Computed values

| Crystal | Symmetry | Case | Method | Remark | Result | measured |
|---|---|---|---|---|---|---|
| ordered WSe0.5S1.5 | P-6m2, #187 | - | r²SCAN | signs depend on the cell's orientation | second-harmonic coefficient (d22) 4.33 pm/V | - |
| Pt3Ag2 | - | (0001)-oriented slab, thickness ~12 Å, Ni replacing the outermost Pt atoms | PBEsol+DMFT | - | largest lasting moment of a d shell in the paramagnet 0.892 μB; largest instantaneous moment of a d shell 1.046 μB | - |
| CdI2-type hafnium(IV) selenide | - | V(Hf)^× center, Hf-rich | r2SCAN+rVV10 | - | unrelaxed formation energy 8.10 eV | - |
| NbMo2Ni | R-3m, #166 | - | r2SCAN+rVV10 | - | computed band gap 0.00 eV | - |
| Na3Ho3SnS8 | R-3m, #166 | - | r2SCAN shifted to the HSE06 gap | 4f levels left out | computed onset above band gap 0.18 eV; onset of direct absorption at 10 per μm 3.44 eV; direct absorption at 589 nm 1.5 per μm; efficiency of an ideal solar cell 0.5 μm thick by direct absorption 21.5 % | - |
| HfTa3CN3 | Pm-3m, #221 | - | GGA-PBEsol | - | Poisson's ratio (Hill average) 0.281; longitudinal speed of sound in a polycrystal 6.187 km/s; transverse speed of sound in a polycrystal 3.413 km/s; elastic Debye temperature 512.5 K | - |
| HfVAs | Pnma | - | r²SCAN | - | volume 16.1 Å³/atom | - |
| trigonal Sb2Te (0001)/orthorhombic SiSe2 (100) | - | - | r2SCAN+rVV10 | this method failed a lab check: work of separation | work of separation 0.153 J/m² | - |
| dititanium trioxide | Pbcn, #60 | start: r²SCAN | spin-polarised G0W0 from r2SCAN (with PBEsol+U's spin-orbit coupling added) | - | splitting of the conduction edge between the spins by G0W0 from r2SCAN with spin-orbit coupling 0.00 eV; margin from the conduction edge up to the lowest empty d level by G0W0 from r2SCAN with spin-orbit coupling 0.00 eV | - |
| Na3NiSiO4(CO3) | P21/m, #11 | - | r2SCAN+U | - | site moments (Ni) 1.05 μB | - |
| Rb3ZnBr6 | Cmc21, #36 | - | r2SCAN+rVV10 | - | mean Bader basin volume (Rb) 29.2 Å³; mean Bader basin volume (Zn) 13.2 Å³; mean Bader basin volume (Br) 42.1 Å³ | - |
| Pd3Au8 | C2/m, #12 | - | r²SCAN | - | permittivity at 633 nm (ε1) -7.1; permittivity at 633 nm (ε2) 14 | - |
| Mg2PdO4 | Cmmm, #65 | Cu(Pd) center, site fraction 1/4 | r²SCAN | - | net spin moment of the cell 1 μB; largest spin moment on one atom 0.462 μB | - |
| chalcopyrite ZnSiP2 | I-42d | As on Si's site | HSE06 | - | transition level above valence band (+1/0) 1.56 eV; transition level below conduction band (+1/0) 0.42 eV; transition level above valence band (0/-1) 1.94 eV; transition level below conduction band (0/-1) 0.05 eV | - |
| SrIrCu2 | R-3m, #166 | - | r²SCAN | - | volume 20.0 Å³/atom | - |
| rhombohedral BaTiO3 (11-20)/rocksaline MgMoN2 (10-12) | - | - | r2SCAN+rVV10 | - | work of separation 1.36 J/m²; shortest distance across 1.95 Å; interface dipole -0.855 eV | - |
| TiRhGe | Ima2, #46 | - | r²SCAN | - | mean Bader charge (Ti) 1.45 e; mean Bader charge (Rh) -0.88 e; mean Bader charge (Ge) -0.57 e | - |
| Cd2ZnO3 | Imm2 | Cl on O's site, site 2b at 0 0.5 0.72 | r2SCAN with HSE06 band edges | further charges may be stable; Its formation energy is below zero at every Fermi level, so either the crystal takes up this defect in bulk, or a competing phase that would limit it isn't listed | transition level above valence band (+1/0) 1.25 eV; transition level below conduction band (+1/0) 0.01 eV | - |
| Ge3SiO8 | P-421m | - | r²SCAN | - | volume 9.0 Å³/atom | - |
| lanthanum copper oxytelluride | P4/nmm, #129 | - | BLYP | - | computed band gap 1.31 eV | band gap 2.4 eV (indirect) |
| Co2CrSi | Fm-3m | - | HSE06 | - | computed band gap 0.00 eV | - |
| PbCdSn2Te4 | C2/m | - | GGA-PBEsol | - | lowest optical phonon at the zone centre (negative if imaginary) 40.89 cm⁻¹ | - |
| Ta2Bi2O | I4/mmm, #139 | - | r2SCAN+rVV10 | - | net magnetic moment 0.00 μB/atom | - |
| CsTaOBr2Cl2 | C2, #5 | - | SevenNet-0 (machine-learned potential) | - | formation energy -1.85 eV/atom | - |